First-principles data

r2SCAN+D3(BJ) gives W<sub>3</sub>MoTe<sub>8</sub> (Pm, monoclinic) a cell volume V of 312.5 Å³, a number of formula units Z of 1 and a volume per atom of 26.04 Å³.

DFT (PBE) gives AlSc<sub>2</sub>Si (Fm-3m, cubic) a cell volume V of 298.7 Å³ and a number of atoms in the cell of 16.

HSE06 hybrid DFT gives Ni<sub>2</sub>SrBaO<sub>6</sub> (P-6m2, hexagonal) a unit cell volume of 125.8 Å³ and a number of formula units Z of 1.

PW91 predicts that Al<sub>2</sub>NiRu (I4/mmm, tetragonal) has a cell volume of 207.1 Å³ and a number of formula units Z of 4.

rev-vdW-DF2 gives PtSeS (P3m1, trigonal) a volume of the conventional unit cell (Z = 1) of 57.62 Å³ and a volume per atom of 19.21 Å³.

r2SCAN+rVV10 gives Ga<sub>2</sub>La<sub>2</sub>BaSi<sub>3</sub> (R-3m, rhombohedral) a unit cell volume (hexagonal axes) of 1222 Å³, a number of atoms in the cell of 48 and a volume per atom of 25.46 Å³.

r2SCAN meta-GGA predicts that MoW (Cmmm, orthorhombic) has a unit cell volume of 63.08 Å³, a number of formula units Z of 2 and a volume per atom of 15.77 Å³.

DFT (PBEsol) gives Pt<sub>3</sub>Rb<sub>2</sub>Te<sub>4</sub> (Fmmm, orthorhombic) a unit cell volume (Z = 4) of 1118 Å³.

r2SCAN meta-GGA gives CuKCs<sub>4</sub>O<sub>2</sub>Te (P4/mmm, tetragonal) a unit cell volume of 326.2 Å³ and a number of formula units Z of 1.

r2SCAN meta-GGA gives MnCuLiF<sub>6</sub> (P4<sub>2</sub>nm, tetragonal) a volume of the unit cell of 203.0 Å³ and a number of formula units Z of 2.

r2SCAN meta-GGA predicts that Gd2Zr2O7 (Fd-3m) has a volume of the conventional unit cell of 1182 Å³, a number of formula units Z of 8 and a volume per atom of 13.43 Å³.

r2SCAN+rVV10 predicts that Sb<sub>2</sub>SiSe<sub>4</sub> (P4<sub>2</sub>/m, tetragonal) has a volume of the unit cell of 498.0 Å³ and a number of atoms in the cell of 14.